{"compound": "CuZn7", "space_group": "Fm-3m", "method": "BEEF-vdW", "cell volume V [Å³]": 480.9, "number of atoms in the cell": 32}
{"compound": "NbIr2", "space_group": "Fd-3m", "method": "HSE12", "cell volume V (Z = 8) [Å³]": 375.7}
{"compound": "LuInF6", "space_group": "R-3", "method": "r2SCAN meta-GGA", "cell volume V (hexagonal axes, Z = 3) [Å³]": 424.6}
{"compound": "Ba3Lu2S6", "space_group": "I4/mmm", "method": "PET-OMAD-S (machine-learned potential)", "cell volume V (22 atoms) [Å³]": 620.5}
{"compound": "high-temperature tetragonal niobyl phosphate", "method": "r2SCAN meta-GGA", "cell volume V [Å³]": 170.2, "number of formula units Z": 2}
{"compound": "Ba3Mg2As4", "space_group": "C2/m", "method": "DFT-LDA", "cell volume V [Å³]": 508.4, "number of atoms in the cell": 18, "volume per atom [Å³]": 28.24}
{"compound": "HgWSe2", "space_group": "P-6m2", "method": "r²SCAN+rVV10", "cell volume V (4 atoms) [Å³]": 90.16}
{"compound": "MgZrN2", "space_group": "R-3m", "method": "r2SCAN meta-GGA", "cell volume V (hexagonal axes, 12 atoms) [Å³]": 137.3}